[r2SCAN, harmonic, at constant volume] As4BeSi2Zn (space group #82): isochoric heat capacity at 298 K from r2SCAN harmonic lattice dynamics = 171.2 J/(mol K)
[r²SCAN] FeNPtV2 (space group #123): energy above the hull (EAH) = 137 meV per atom, atomisation energy per atom = 5.58 eV atom⁻¹, N(EF) = 0.74 per eV per atom, unenhanced Sommerfeld coefficient γ = 8.70 mJ/(mol K²), ρ_calc = 10.2 g cm⁻³, ΔHf (incl. SOC) = -0.683 eV atom⁻¹
[PBEsol+DMFT] AlFe2Mo (space group #225), (110) surface plane, film 8.2 angstroms in thickness (remark: not the ground state): γ = 13.668 mJ/(mol K²)
[PBEsol+DMFT at 600 K with a fixed double counting] B7Fe2 (space group #55): proportion of states on the magnetic ions at the poorer edge of the DMFT band gap, defined as 0 if the gap is absent or set by a broad band = 0.00 %, electronic heat capacity coefficient by DMFT = 18.72 mJ/(mol K²)
[r2SCAN+rVV10] AuGeNaTe3 (space group #11): energy above the hull (EAH) = 52 meV per atom, atomisation energy per atom = 3.06 eV atom⁻¹, N(EF) = 0.18 per eV per atom, unenhanced Sommerfeld coefficient γ = 2.52 mJ/(mol K²), ρ_calc = 6.35 g cm⁻³, ΔHf (incl. SOC) = -0.308 eV atom⁻¹
[r²SCAN] IrMn2Ni (space group #119): energy above the hull (EAH) = 82 meV per atom, atomisation energy per atom = 4.86 eV atom⁻¹, N(EF) = 0.52 per eV per atom, unenhanced Sommerfeld coefficient γ = 4.92 mJ/(mol K²), ρ_calc = 11.56 g cm⁻³, ΔHf (incl. SOC) = -0.297 eV atom⁻¹
[r²SCAN] Au3BiSr2Zn4 (space group #115): energy above the hull (EAH) = 82 meV per atom, atomisation energy per atom = 2.69 eV atom⁻¹, N(EF) = 0.39 per eV per atom, unenhanced Sommerfeld coefficient γ = 9.1 mJ/(mol K²), ρ_calc = 9.13 g cm⁻³, ΔHf (incl. SOC) = -0.490 eV atom⁻¹
[r²SCAN] Al2H2Sr (space group #164): phonon entropy Sph(50 K) = 9.5 J/(mol K), phonon entropy Sph(100 K) = 31.0 J/(mol K), phonon entropy Sph(200 K) = 70.0 J/(mol K), phonon entropy Sph(298 K) = 100.5 J/(mol K), phonon entropy Sph(600 K) = 167.5 J/(mol K), phonon entropy Sph(1000 K) = 224.5 J/(mol K)
[PBEsol+DMFT] Co6NiTi (space group #123), P4/mmm-ordered, unlike-pair fraction 33%: γ = 76.464 mJ/(mol K²)
[r²SCAN] MnNi9Ta2 (space group #123): energy above the hull (EAH) = 26 meV per atom, atomisation energy per atom = 5.35 eV atom⁻¹, N(EF) = 0.17 per eV per atom, unenhanced Sommerfeld coefficient γ = 4.7 mJ/(mol K²), ρ_calc = 11.1 g cm⁻³, ΔHf (incl. SOC) = -0.273 eV atom⁻¹
[PET-OMAD-S (machine-learned potential)] GeHfS (space group #129): lowest Γ-point phonon frequency excluding acoustic modes (imaginary reported as negative) = 90.26 1/cm, average linear thermal expansion coefficient at 300 K = 9.143 ppm/K, linear thermal expansion coefficient perpendicular to the c axis at 300 K = 9.065 ppm/K, linear thermal expansion coefficient parallel to the c axis at 300 K = 9.299 ppm/K, thermodynamic Grüneisen parameter γth at 300 K = 1.597, heat capacity at 300 K under constant pressure = 70.05 J/(mol K)
[r2SCAN, harmonic, at constant volume] anti-ThCr2Si2-type BiGd2O2: isochoric heat capacity at 298 K from r2SCAN harmonic lattice dynamics = 108.5 J/(mol K)
[PET-OMAD-S (machine-learned potential)] PtAs2 (space group Pa-3): average linear thermal expansion coefficient at 300 K = 7.769 ppm/K, thermodynamic Grüneisen parameter γth at 300 K = 1.531, heat capacity at 300 K under constant pressure = 70.50 J/(mol K), S at 298.15 K = 92.64 J/(mol K)
[r²SCAN] Al7Ga2V2 (space group #12): energy above the hull (EAH) = 87 meV per atom, atomisation energy per atom = 3.81 eV atom⁻¹, N(EF) = 0.39 per eV per atom, unenhanced Sommerfeld coefficient γ = 10.1 mJ/(mol K²), ρ_calc = 4.19 g cm⁻³
[first-order quasi-harmonic phonons in HSE06 (with r2SCAN's k-mesh correction)] CaHf15O31 (space group #1): HSE06 bulk modulus (Reuss average) at 300 K = 197.3 GPa, average linear CTE (300–1000 K, HSE06) = 6.8 ppm/K, orientationally averaged CLTE at T = 300 K calculated with HSE06 = 5.7 ppm/K, HSE06 Grüneisen parameter γ at 300 K = 1.29, constant-pressure heat capacity Cp at 300 K (HSE06) = 898 J/(mol K), (∂P/∂T)_V at 300 K (HSE06) = 3.39 MPa/K
[r²SCAN] Ti4Cu3Au (space group P4mm): energy above the hull (EAH) = 26 meV per atom, atomisation energy per atom = 4.45 eV atom⁻¹, N(EF) = 0.55 per eV per atom, unenhanced Sommerfeld coefficient γ = 10.32 mJ/(mol K²), ρ_calc = 8.10 g cm⁻³, ΔHf (incl. SOC) = -0.234 eV atom⁻¹
[r²SCAN] Co6Ni8Pt (space group #148): energy above the hull (EAH) = 46 meV per atom, atomisation energy per atom = 4.75 eV atom⁻¹, N(EF) = 1.02 per eV per atom, unenhanced Sommerfeld coefficient γ = 36.0 mJ/(mol K²), ρ_calc = 10.25 g cm⁻³, ΔHf (incl. SOC) = 0.002 eV atom⁻¹
[PBEsol+DMFT] La4O8Pd3 (space group #139): γ = 11.61 mJ/(mol K²)
[PBEsol+DMFT] LaN2Ti (space group #166): γ = 3.084 mJ/(mol K²)
[PBEsol+DMFT at 600 K with a fixed double counting] CCo3Mo3 (space group #227): proportion of states on the magnetic ions at the poorer edge of the DMFT band gap, defined as 0 if the gap is absent or set by a broad band = 0.00 %, electronic heat capacity coefficient by DMFT = 41.23 mJ/(mol K²)
[r²SCAN] Ba2NbN3 (space group C2/c): Cv(50 K) = 39.0 J/(mol K), Cv(100 K) = 73.2 J/(mol K), Cv(200 K) = 107.4 J/(mol K), Cv(298 K) = 123.6 J/(mol K), Cv(600 K) = 141.0 J/(mol K), Cv(1000 K) = 146.4 J/(mol K)
[r²SCAN] NSiTi2 (space group #194): energy above the hull (EAH) = 59 meV per atom, atomisation energy per atom = 6.02 eV atom⁻¹, N(EF) = 0.32 per eV per atom, unenhanced Sommerfeld coefficient γ = 3.04 mJ/(mol K²), ρ_calc = 4.68 g cm⁻³
[r²SCAN] Cr2Mn4N3Zn3 (space group #15): energy above the hull (EAH) = 69 meV per atom, atomisation energy per atom = 3.62 eV atom⁻¹, N(EF) = 0.29 per eV per atom, unenhanced Sommerfeld coefficient γ = 8.3 mJ/(mol K²), ρ_calc = 6.56 g cm⁻³
[PBEsol+DMFT] CoPtZn2 (space group #225), (110) surface plane, film 8.3 angstroms in thickness: γ = 37.880 mJ/(mol K²)